Calculated properties

r2SCAN with HSE06 band edges run on half-Heusler RhSbZr, O_Sb center (remark: further charges may be stable) finished: no. of unpaired electrons for defect charge 0 = 1, no. of unpaired electrons for defect charge -2 = 1
HSE06 run on Hf2TiCo2Pd2As4 [Pm] finished: theoretical energy gap = 0.00 eV
r2SCAN+rVV10 run on GeI2 [R-3m] (remark: without LO-TO splitting) finished: highest-frequency Γ mode without LO–TO splitting = 176 cm-1
r2SCAN + SOC run on cubic barium samarium niobate [Fm-3m], p-type conduction finished: thermopower at 300 K for a doping level of 1e+18 cm⁻³ = 757 μV/K, thermopower at 300 K for a doping level of 1e+19 cm⁻³ = 558 μV/K, thermopower at 300 K for a doping level of 1e+20 cm⁻³ = 362 μV/K, thermopower at 300 K for a doping level of 1e+21 cm⁻³ = 175 μV/K
r²SCAN run on rhombohedral BiAlO3 [R3c] finished: lowest Γ-point phonon frequency excluding acoustic modes (imaginary reported as negative) = 76.85 cm-1, isotropic average of the lattice thermal conductivity tensor at 300 K = 4.807 W m-1 K-1, lattice thermal conductivity κ_⊥ (normal to c) at 300 K = 4.626 W m-1 K-1, mean phonon thermal conductivity κ_ph at 300 K, excluding phonon-isotope scattering = 4.808 W m-1 K-1
r²SCAN run on rhombohedral Ag2Rb2Zn [R-3m] finished: E_f = 0.00 eV atom⁻¹
r2SCAN with HSE06 band edges run on ruthenium diboride/boron phosphide (001) Schottky contact (remark: this method failed its lab check) finished: n-type Schottky barrier = 1.25 eV, p-type Schottky barrier = 0.70 eV
AMSET without the carriers' screening of phonons (r2SCAN's bands fitted to HSE06's, with spin-orbit coupling) run on Mg4Te3S [Pmm2] finished: AMSET hole drift mobility at T = 600 K = 9 cm2/V·s, AMSET power factor S²σ at optimal hole doping at 600 K = 3.8 μW/(cm K²), Seebeck coefficient calculated with AMSET at 600 K and a hole concentration of 10¹⁹ cm⁻³ = 397 μV/K, dimensionless figure of merit at 600 K, optimized over hole concentration, for an assumed phonon thermal conductivity = 0.21, second-best-axis μ_p at 600 K computed with AMSET = 4 cm2/V·s, 1/τ_POP (holes, pure crystal, 600 K) = 214.8 per ps
r²SCAN run on PdPt3Ge4 [Pm] finished: mean atoms-in-molecules (AIM) basin volume for Pd = 16.6 Å³, mean atoms-in-molecules (AIM) basin volume for Pt = 19.3 Å³, mean atoms-in-molecules (AIM) basin volume for Ge = 14.1 Å³
LDA (VWN) run on tetragonal CoHf6Ir [I4/mmm] finished: electronic DOS in a window of about ±0.2 eV centered on the Fermi energy = 1.082 states/eV per atom, degree of spin polarisation around E_F = -7.18 %, largest local spin magnetic moment μ_spin = 0.380 μB
r²SCAN run on hexagonal Ca2MgZn3 [P6_3/mmc] finished: intraband plasma frequency = 4.77 eV, rms electron group velocity at E_F = 5.97 ×10⁵ m/s, product of electrical resistivity ρ and carrier mean free path λ = 13.9 ×10⁻¹⁶ Ω m², minimum plasma frequency = 4.39 eV, plasma frequency along the direction where it is highest = 4.95 eV, ρ_0λ along the best axis = 13.5 ×10⁻¹⁶ Ω m²
r²SCAN run on Mg2Rh4SnGe [P4/mmm] finished: real part ε_1 of the complex permittivity for 633 nm light = 3.0, ε″(633 nm) = 16
r2SCAN+rVV10 run on K6Bi2O [R-3] finished: mass per unit volume = 3.64 g/cm3, signed distance to the hull of all other phases (positive above) = 94 meV/atom, cohesive energy of the solid = 2.18 eV atom⁻¹
r²SCAN run on monoclinic AuLa3Pd3 [C2/m] finished: Fermi-level density of states g(E_F) in the presence of SOC = 0.69 per eV per atom
r2SCAN+U run on Fr2RbPuCl6 [Fm-3m] finished: theoretical energy gap = 2.08 eV
r2SCAN+U run on monoclinic CuMnO8P2 [P2_1/m] (remark: may be too low, without LO-TO splitting) finished: phonon cut-off frequency ν_max = 1109 cm-1
r²SCAN run on HfTiCoRh [F-43m] finished: bulk elastic modulus = 173 GPa
r²SCAN run on hexagonal B4MnTi [P6/mmm] finished: theoretical energy gap = 0.00 eV
r²SCAN run on tetragonal InRh6U [P4/mmm] finished: volume-normalized absorption cross section of a small nanosphere in water (400–700 nm) = 9.6 μm²/μm³, volume-normalized absorption cross section of a small nanosphere in water (700–1350 nm) = 3.2 μm²/μm³
r²SCAN run on orthorhombic Cl2O5Sr3W [Cmcm] finished: n(W 5d) per atom summed over filled states = 3.1, W 5d-band center vs. VBM (occupied states) = -4.01 eV, n(O 2p) per atom summed over filled states = 5.0, O 2p-band center vs. VBM (occupied states) = -2.08 eV, n(Cl 3p) per atom summed over filled states = 5.8, Cl 3p-band center vs. VBM (occupied states) = -1.91 eV
r²SCAN run on MgZrPt2Sb2 [I-42d], at 300 K finished: lattice thermal conductivity = 7.9 W m-1 K-1, κ_L (isotopically pure) = 8.0 W m-1 K-1, phonon thermal conductivity for a grain size of 100 nm = 4.2 W m-1 K-1, thermal diffusivity due to phonons = 4.3 mm²/s, isochoric heat capacity Cv = 1.84 MJ/(m³ K), heat-capacity-weighted anharmonic linewidth-to-frequency ratio in percent = 0.73
r2SCAN+SOC run on orthorhombic LaO4Y2 [Cmcm] (remark: doubtful: the average over energy may be far from the value at the Fermi level itself, and can even change the other way) finished: electronic DOS in a window of about ±0.4 eV centered on the Fermi energy = 0.217 states/eV per atom
r²SCAN run on tetragonal perovskite SRO [I4/mcm], single gallium impurity atom (remark: it replaces Ru; with a chemical potential of -1.12 eV for the replaced atom) finished: ΔH_sol (elemental solute reference) = -3.61 eV
r²SCAN run on tetragonal HfZnZr2 [P4/mmm] finished: mean atoms-in-molecules (AIM) basin volume for Hf = 22.5 Å³, mean atoms-in-molecules (AIM) basin volume for Zr = 19.8 Å³, mean atoms-in-molecules (AIM) basin volume for Zn = 21.1 Å³